Simulation summary

Q: What does r2SCAN+rVV10 give for C₁₅H₁₀N₂O [P1̄]?
A: The me* (3° from [110]) is 3.9 mₑ and the me* (19° from [11̄0]) is 34 mₑ.

Task: estimate the r2SCAN+rVV10 result for Mg₃Tl₂Br₈ [C2/m].
Answer: electron mass in a direction 12° away from the perpendicular to the b–c plane 0.74 mₑ, me* at 12° from c 1.6 mₑ and b-axis electron effective mass 4.3 mₑ

Q: What does DFT-r2SCAN give for GaSm₄SbS₉ [Aea2]?
A: The b-axis electron effective mass is 1.4 mₑ, the electron mass parallel to the c-axis is 2.6 mₑ and the electron m* (∥ a) is 4.1 mₑ.

Task: estimate the r2SCAN+rVV10 result for UHg₂Tl₂I₆ [C2/m].
Answer: me* (5° from [101]) 9.4 mₑ, b-axis electron effective mass 35 mₑ and me* (4° from [101̄]) 41 mₑ

Task: estimate the r2SCAN+rVV10 result for UBa₂Na₃Se₆ [C2/m].
Answer: b-axis electron effective mass 4.7 mₑ and electron m* (∥ a) 9.0 mₑ

Q: What does DFT-r2SCAN give for Cr₂CoSe₃S [Cm]?
A: The b-axis electron effective mass is 3.1 mₑ and the electron m* (∥ a) is 9.3 mₑ.

Q: What does r2SCAN+rVV10 give for β-MgCl2 [P-3m1]?
A: The effective mass of electrons in the (001) plane is 0.36 mₑ and the electron mass parallel to the c-axis is 0.45 mₑ.

Task: estimate the DFT-r2SCAN result for CsAtO3 [R3m].
Answer: effective mass of electrons in the (001) plane 0.54 mₑ and electron mass parallel to the c-axis 0.44 mₑ

Q: What does r2SCAN+rVV10 give for NpTm₃K₃S₈ [R3̄m]?
A: The effective mass of electrons in the (001) plane is 2.9 mₑ.

Q: What does r2SCAN+rVV10 give for β-germanium diselenide [P2₁/c]?
A: The electron m* (∥ a) is 0.38 mₑ, the b-axis electron effective mass is 2.2 mₑ and the electron effective mass perpendicular to the ab plane is 4.2 mₑ.

Task: estimate the DFT-r2SCAN result for Ru₂CaBa₃O₉ [P3̄m1].
Answer: effective mass of electrons in the (001) plane 1.8 mₑ and electron mass parallel to the c-axis 4.3 mₑ

Task: estimate the DFT-r2SCAN result for Bi₆O₇Cl₃F [Pnma].
Answer: b-axis electron effective mass 0.42 mₑ, electron m* (∥ a) 1.0 mₑ and electron mass parallel to the c-axis 5.9 mₑ

Q: What does DFT-r2SCAN give for Rb3KAs2O5 [Cm]?
A: The me* along [101] is 0.90 mₑ, the b-axis electron effective mass is 3.8 mₑ and the me* (16° from [101̄]) is 3.9 mₑ.

Q: What does r2SCAN+rVV10 give for TiMnCs₂Te₄ [Fddd]?
A: The electron m* (∥ a) is 1.2 mₑ, the b-axis electron effective mass is 2.6 mₑ and the electron mass parallel to the c-axis is 9.5 mₑ.

Q: What does r2SCAN+rVV10 give for In2ZrSe3 [P21/m]?
A: The b-axis electron effective mass is 0.31 mₑ, the me* (7° from [101̄]) is 2.6 mₑ and the me* (6° from [101]) is 7.1 mₑ.

Task: estimate the DFT-r2SCAN result for PtAg₂F₈ [C2/m].
Answer: me* at 16° from c 3.0 mₑ, electron mass in a direction 16° away from the perpendicular to the b–c plane 7.2 mₑ and b-axis electron effective mass 13 mₑ